Compound; Symmetry; Case; Method; Sommerfeld coefficient [mJ/(mol K²)]
C8 Cr1 Ta4 W1 Zr2; P-1, #2; ε_biax = -3% in the (001) plane; PBEsol+DMFT; 28.62
Ni1 Sn1 Sr1; C2/m, #12; -; PBEsol+DMFT; 5.310